We ran r²SCAN shifted to the HSE06 gap on YAcW₂N₆ (C2/c) and found that its refractive index at 589 nm (at 30° from a) is 2.59, its refractive index at 589 nm (along b) is 2.66 and its refractive index at 589 nm (at 46° from c) is 2.75.
When C₁₀H₁₀ClN₃O₂S (P1̄) is calculated with r²SCAN+rVV10 shifted to the HSE06 gap, the refractive index at 589 nm (at 45° from b) is 1.58, the refractive index at 589 nm (at 40° from a) is 1.96 and the refractive index at 589 nm (at 42° from c) is 2.54.
We ran r²SCAN shifted to the HSE06 gap on Cs₃KHg₂F₈ (P3̄m1) and found that its refractive index at 589 nm (across c) is 1.53 and its refractive index at 589 nm (along c) is 1.59.
When LaSe2F (Pm) is calculated with r²SCAN+rVV10 shifted to the HSE06 gap, the refractive index at 589 nm (along b) is 2.20, the refractive index at 589 nm (at 47° from a) is 2.48 and the refractive index at 589 nm (at 37° from c) is 2.67.
When Li4SnVO6 (C2) is calculated with r²SCAN+U shifted to the HSE06 gap, the refractive index at 589 nm (at 38° from c) is 1.91, the refractive index at 589 nm (along b) is 2.02 and the refractive index at 589 nm (at 19° from a) is 2.08.
We ran r²SCAN+rVV10 shifted to the HSE06 gap on Fr₂MgSe₂ (Ibam) and found that its refractive index at 589 nm (along a) is 2.11, its refractive index at 589 nm (along b) is 2.10 and its refractive index at 589 nm (along c) is 2.13.
We ran r²SCAN+rVV10 shifted to the HSE06 gap on Na₂BCl₅ (Cm) and found that its refractive index at 589 nm (at 39° from a) is 1.54, its refractive index at 589 nm (along b) is 1.63 and its refractive index at 589 nm (at 39° from c) is 1.64.
When C13H19ClO3 (P21) is calculated with r²SCAN+rVV10 shifted to the HSE06 gap, the refractive index at 589 nm (at 15° from a) is 1.60, the refractive index at 589 nm (along b) is 1.62 and the refractive index at 589 nm (at 17° from c) is 1.67.
We ran r²SCAN shifted to the HSE06 gap on Li₃Tl₂RhO₆ (C2/m) and found that its refractive index at 589 nm (perpendicular to the ab plane) is 2.29, its refractive index at 589 nm (along a) is 3.04 and its refractive index at 589 nm (along b) is 3.24.
We ran r²SCAN+rVV10 shifted to the HSE06 gap on C₁₀H₆N₄O₅Zn (P1̄) and found that its refractive index at 589 nm (at 30° from a) is 1.60, its refractive index at 589 nm (at 64° from b) is 2.31 and its refractive index at 589 nm (at 28° from c) is 2.31.
When KMgNiAtO₆ (P312) is calculated with r²SCAN+U shifted to the HSE06 gap, the refractive index at 589 nm (across c) is 1.98 and the refractive index at 589 nm (along c) is 1.75.
When KTl2Sc3F12 (R-3m) is calculated with r²SCAN shifted to the HSE06 gap with spin–orbit coupling, the refractive index at 589 nm (across c) is 1.56 and the refractive index at 589 nm (along c) is 1.62.
We ran r²SCAN+rVV10 shifted to the HSE06 gap on C₁₈H₁₄Cl₂N₂Pd (C2/c) and found that its refractive index at 589 nm (at 18° from c) is 1.77, its refractive index at 589 nm (along b) is 2.05 and its refractive index at 589 nm (at 45° from a) is 2.11.
When CaBi₃O(PO₄)₃ (P2₁/m) is calculated with r²SCAN shifted to the HSE06 gap with spin–orbit coupling, the refractive index at 589 nm (at 18° from a) is 1.97, the refractive index at 589 nm (at 26° from c) is 2.02 and the refractive index at 589 nm (along b) is 2.06.
We ran r²SCAN+rVV10 shifted to the HSE06 gap on Ba₄TiSb₄ (P4₂/nmc) and found that its refractive index at 589 nm (across c) is 3.25 and its refractive index at 589 nm (along c) is 2.94.
We ran r²SCAN+rVV10 shifted to the HSE06 gap on CsZnCrSe3 (P21/m) and found that its refractive index at 589 nm (at 19° from a) is 2.68, its refractive index at 589 nm (at 43° from c) is 3.23 and its refractive index at 589 nm (along b) is 3.41.
When CuTaPS₅ (P1̄) is calculated with r²SCAN+rVV10 shifted to the HSE06 gap, the refractive index at 589 nm (at 13° from b) is 2.68, the refractive index at 589 nm (nearly perpendicular to the ab plane) is 3.02 and the refractive index at 589 nm (at 4° from a) is 3.09.
When CsPuS₂ (R3̄m) is calculated with r²SCAN+rVV10 shifted to the HSE06 gap, the refractive index at 589 nm (across c) is 2.73 and the refractive index at 589 nm (along c) is 2.22.
When Li₂Fe₄O₃F₈ (P1̄) is calculated with r²SCAN+U shifted to the HSE06 gap, the refractive index at 589 nm (at 17° from c) is 1.69, the refractive index at 589 nm (nearly perpendicular to the bc plane) is 1.78 and the refractive index at 589 nm (at 3° from b) is 1.87.
When Ca₄Mg₃FeSi₈O₂₄ (P1) is calculated with r²SCAN+U shifted to the HSE06 gap, the refractive index at 589 nm (at 38° from a) is 1.70, the refractive index at 589 nm (at 47° from b) is 1.71 and the refractive index at 589 nm (at 48° from c) is 1.73.
When RbKNpO₄ (I4mm) is calculated with r²SCAN shifted to the HSE06 gap, the refractive index at 589 nm (across c) is 1.94 and the refractive index at 589 nm (along c) is 1.92.
We ran r²SCAN+U shifted to the HSE06 gap on Sr₃CoScO₆ (R3̄c) and found that its refractive index at 589 nm (across c) is 1.99 and its refractive index at 589 nm (along c) is 2.12.
When C₂H₄O₆P₂Sn₂ (P2₁/c) is calculated with r²SCAN+rVV10 shifted to the HSE06 gap, the refractive index at 589 nm (at 28° from c) is 1.86, the refractive index at 589 nm (along b) is 1.89 and the refractive index at 589 nm (at 38° from a) is 1.89.
We ran r²SCAN+rVV10 shifted to the HSE06 gap on CsAuP (Cmce) and found that its refractive index at 589 nm (along a) is 3.62, its refractive index at 589 nm (along b) is 2.62 and its refractive index at 589 nm (along c) is 3.30.
When Rb₂EuMgBi₂ (P4̄m2) is calculated with r²SCAN+rVV10 shifted to the HSE06 gap, the refractive index at 589 nm (across c) is 2.89 and the refractive index at 589 nm (along c) is 2.77.
When LiEuO₂ (Pnma) is calculated with r²SCAN shifted to the HSE06 gap, the refractive index at 589 nm (along a) is 2.01, the refractive index at 589 nm (along b) is 2.07 and the refractive index at 589 nm (along c) is 1.90.
We ran r²SCAN+rVV10 shifted to the HSE06 gap on (C6H8N2)(C6I2F4) (P-1) and found that its refractive index at 589 nm (at 36° from c) is 1.66, its refractive index at 589 nm (at 29° from b) is 1.82 and its refractive index at 589 nm (at 47° from a) is 2.10.
We ran r²SCAN+U shifted to the HSE06 gap on NaAgMoCl6 (P-31c) and found that its refractive index at 589 nm (across c) is 2.17 and its refractive index at 589 nm (along c) is 2.31.
We ran r²SCAN+U+rVV10 shifted to the HSE06 gap on KVBr₄ (P1̄) and found that its refractive index at 589 nm (at 48° from b) is 1.90, its refractive index at 589 nm (at 26° from a) is 2.11 and its refractive index at 589 nm (at 44° from c) is 2.20.
We ran r²SCAN shifted to the HSE06 gap on K₅NbO₄Cl₂ (Amm2) and found that its refractive index at 589 nm (along a) is 1.65, its refractive index at 589 nm (along b) is 1.64 and its refractive index at 589 nm (along c) is 1.66.
When MoTeSe (R3m) is calculated with r²SCAN+rVV10 shifted to the HSE06 gap, the refractive index at 589 nm (across c) is 5.55 and the refractive index at 589 nm (along c) is 3.84.
We ran r²SCAN+rVV10 shifted to the HSE06 gap on Ca₄BiS₂ (Cmcm) and found that its refractive index at 589 nm (along a) is 2.69, its refractive index at 589 nm (along b) is 2.37 and its refractive index at 589 nm (along c) is 2.64.